{"formula": "B20 GeRu", "xc": "MS2", "unit cell volume (8 atoms) [Å³]": 112.0, "volume per atom [Å³]": 14.00}
{"formula": "CuInS2", "sg": "Cm", "xc": "HSE06 hybrid DFT", "unit cell volume (16 atoms) [Å³]": 345.8}
{"formula": "magnesium telluride (MgTe)", "sg": "F-43m, #216", "xc": "r2SCAN meta-GGA", "unit cell volume (8 atoms) [Å³]": 270.3, "volume per atom [Å³]": 33.78}
{"formula": "calcium indium bromide (Ca3In2Br8)", "sg": "R-3m, #166", "xc": "r2SCAN+rVV10", "unit cell volume (hexagonal axes, Z = 3) [Å³]": 1405}